crystal; symmetry; theory; result
La3AgIn2; P4/mmm; r²SCAN; "energy above the ground-state hull 19 meV atom⁻¹; cohesive energy Ec 3.76 eV per atom; DOS at the Fermi level 0.69 per eV per atom; bare electronic specific heat coefficient γ 9.72 mJ/(mol K²); ρ_calc 6.99 g/cm^3"
Ga5IrFe4; #123; PBEsol+DMFT; electronic heat capacity coefficient 51.83 mJ/(mol K²)